DFT results

Crystal, Space group, Functional, Result
Ga₂TeSe, P6₃mc, r2SCAN+D3(BJ), cell volume V 219.5 Å³; number of formula units Z 2; volume per atom 27.44 Å³
C54-TiSi₂, -, DFT (PBE), cell volume V 339.0 Å³; number of atoms in the cell 24
CdZn₃Se₄, P4̄m2, DFT (r2SCAN), cell volume V (8 atoms) 193.2 Å³
thortveitite-type In₂Si₂O₇, -, MACE-MPA-0+D3(BJ) (machine-learned potential), cell volume V 268.9 Å³; number of formula units Z 2
PtO, Fm3̄m, OFR2, cell volume V 95.01 Å³; number of atoms in the cell 8
alpha-Ti, P6₃/mmc, DFT (PBE), cell volume V 34.59 Å³; number of atoms in the cell 2
YNi₃ZnAl, P2/m, hybrid DFT (HSE06), cell volume V (6 atoms) 88.01 Å³
ThRh₂In₂, Cmc2₁, DFT (r2SCAN), cell volume V 423.6 Å³; number of formula units Z 4